Calculated properties

Formula & Space group & Method & Remark & Magnetic moment [μB/formula unit] \\
\hline
ZrMgBr4Cl2 & C2, No. 5 & r2SCAN+rVV10 & - & 0.00 \\
OsNiTa & Pnma, No. 62 & r2SCAN meta-GGA & - & 0.00 \\
PdPb2 & I4/mcm & r2SCAN+rVV10 & - & 0.00 \\
Pt2Cu7Al7 & C2/m & r2SCAN meta-GGA & - & 0.00 \\
AlNaC & F-43m, No. 216 & r2SCAN meta-GGA & - & 0.00 \\
NbNiLiO4 & P4_122, No. 91 & HSE06 hybrid DFT & - & 0.00 \\
SnBi2S5 & R-3m, No. 166 & r2SCAN+rVV10 & - & 0.00 \\
Pt4Pd2FeCr & P4/mmm, No. 123 & r2SCAN meta-GGA & another spin order may be lower & 8.11 \\
Gd5C2Cl9 & P2_1/c, No. 14 & r2SCAN+rVV10 & - & 7.00 \\
PbMn & P2_13, No. 198 & AM05 & another spin order may be lower & 3.73 \\
VMnAsSb & P3m1, No. 156 & r2SCAN meta-GGA & another spin order may be lower & 4.46 \\
Heusler AlRh2Mn & - & r2SCAN meta-GGA & other calculations of this phase find no net moment & 4.34 \\
Nb4GaC2 & P63/mmc & r2SCAN meta-GGA & - & 0.00 \\
Mn2V2O7 (manganese(II) pyrovanadate) & C2/m, No. 12 & r2SCAN meta-GGA & - & 10.00 \\
Fe6W2Ta5 & R-3m, No. 166 & r2SCAN meta-GGA & - & 0.00 \\
GaMgY & P-62m, No. 189 & DFT (PBE) & - & 0.00 \\